First-principles data

According to r2SCAN meta-GGA, Fe2Ru9Cu (P4/mmm) (remark: doubtful; another spin order may be lower) has a net magnetic moment of 0.53 μB per formula unit.
According to r2SCAN meta-GGA, ThNbGe (P4/nmm) has a magnetic moment of 0.00 μB/formula unit.
At the r2SCAN meta-GGA level, Na4BaO3 (R-3m) shows a magnetic moment of 0.00 μB per formula unit.
According to DFT (PBE), YMn6Sn2Si2Ge2 (P6/mmm) (remark: another spin order may be lower) has a net magnetisation per formula unit of 11.77 μB.
According to r2SCAN+rVV10, 3R-NbS2 (R3m) has a net moment per formula unit of 0.00 μB.
According to r2SCAN+rVV10, YSn2TaN4 (P1) has a net magnetic moment of 0.00 μB/formula unit.
According to r2SCAN meta-GGA, Ti5CuSb3 (P63/mcm) has a net magnetisation per formula unit of 0.00 μB.
According to rev-vdW-DF2, Cs2BaTiS5 (P21) has a magnetic moment of 0.00 μB/formula unit.
At the r2SCAN meta-GGA level, ErNiAl (P-62m) (remark: 4f moments left out) shows a magnetic moment per formula unit of 0.00 μB.
At the HSE06 hybrid DFT level, lutetium scandate (Cmcm) shows a net magnetic moment of 0.00 μB per formula unit.
According to r2SCAN meta-GGA, GaAlP2 (Pmc21) has a total magnetic moment of 0.00 μB/formula unit.
At the r2SCAN+rVV10 level, PbTe3 (P4/mmm) shows a total magnetic moment per formula unit of 0.00 μB.
At the r2SCAN meta-GGA level, Zr3Ga2 (P4/mbm) shows a magnetic moment of 0.00 μB/formula unit.
At the DFT (PBEsol) level, ZrTiFe4 (F-43m) (remark: doubtful) shows a net moment of 5.50 μB/formula unit.
According to DFT (PBEsol), CoAu6In2 (C2/m) (remark: another spin order may be lower) has a magnetic moment of 1.45 μB/formula unit.
At the r2SCAN meta-GGA level, MnNiPd6 (P4/mmm) shows a magnetic moment of 7.19 μB per formula unit.
According to HSE06 hybrid DFT, Ag2BeSnTe4 (I-42m) has a total spin moment per formula unit of 0.00 μB.
According to r2SCAN meta-GGA, Sc5Hf3 (Pmm2) has a total magnetic moment of 0.05 μB/formula unit.
According to r2SCAN+rVV10, ErPbH (P-6m2) (remark: 4f moments left out) has a net moment per formula unit of 0.00 μB.
At the r2SCAN meta-GGA level, K3Ba(C2)(CN)3 (Amm2) shows a net magnetic moment of 0.00 μB/formula unit.
At the vdW-DF2 level, V3Si5C8 (P3m1) (remark: doubtful: the cells may be in different spin or electronic states, so their differences needn't come from the stated change; another spin order may be lower) shows a magnetic moment of 0.86 μB/formula unit.
At the HSE06 hybrid DFT level, Mn4Co3Ni (I4/mmm) shows a net moment of 19.72 μB/formula unit.
According to HSE06+D3, SnP2S6 (R3) has a total magnetic moment per formula unit of 0.00 μB.
According to WC, MnZn (P4/mmm) (remark: another spin order may be lower) has a net magnetic moment of 3.12 μB/formula unit.